With Boltzmann equation in r2SCAN+U, we obtain for BeAlCrO4 in #62 (temperature: 600) an average frequency-normalised phonon broadening at 600 K from r2SCAN+U Boltzmann transport calculations of 1.24 % and a coherence fraction κ_C/κ_L at 600 K (r2SCAN+U, BTE) of 5.21 %.